Calculated properties

ScAl3C3 (P6_3/mmc, hexagonal) (uniaxially strained by -0.5% along [0001]) was studied in r2SCAN, where its theoretical smallest direct gap equals 1.706 eV.
Within HSE06, Cd3MnTe4 (Pmn2_1, orthorhombic) is found to have a theoretical energy band gap of 1.9 eV.